HSE06 predicts that trigonal Ti₂CrSiC₄ (space group P3m1) has a net magnetic moment μ of 0.25 μ_B/atom. r2SCAN+U+rVV10 predicts that triclinic VNaBr₄ (space group P1̄) has a net magnetic moment μ of 0.33 μ_B/atom. r2SCAN+U+rVV10 gives monoclinic CoNiCl₄ (space group P2/m) a net magnetic moment μ of 0.00 μ_B/atom. PBEsol gives orthorhombic InAu₂Fe (space group Pmmm) (+3% axial strain along [100] at fixed cross-section) a net magnetic moment μ of 0.00 μ_B/atom.